Compound & Symmetry & System & Theory & Result \\
\hline
BaSeO4 & I41/a & at 300 K & DFT-r2SCAN & cubic anharmonic force as a percentage of the harmonic force at classical thermal displacements 16 \\
Sr2CdAs2 & Cmc21 & at 600 K & r2SCAN+rVV10 & cubic anharmonic force as a percentage of the harmonic force at classical thermal displacements 26; percentage share of four-phonon interactions in the scattering of heat-conducting phonons 9; percentage of κ_lat carried by phonon coherences 17 \\